Calculated properties

Rb₃NaPu₂O₉ [P-3m1, trigonal]
functional: r²SCAN+U
magnetic moment per formula unit: 0.00 μB

AuAl₇F₂₄ [I4/m, tetragonal]
functional: r²SCAN0
total magnetic moment: 0.00 μB per formula unit

Li₂CdGeO₄ [Pmn2₁, orthorhombic]
functional: r2SCAN
total spin moment: 0.00 μB/formula unit

CrNiP [P-62m]
functional: LDA+SOC
net moment per formula unit: 1.34 μB

BiRuO₄ [P2₁, monoclinic]
functional: r2SCAN
total magnetic moment: 0.00 μB/formula unit

LiMgFe₄P₄ [P-3m1, trigonal]
functional: r2SCAN
total magnetic moment: 0.00 μB per formula unit

boric oxide [P6₁, hexagonal]
functional: r2SCAN
net moment: 0.00 μB/formula unit

Cu₅ScO₄ [P4/mmm, tetragonal]
functional: r2SCAN
total magnetic moment: 0.00 μB/formula unit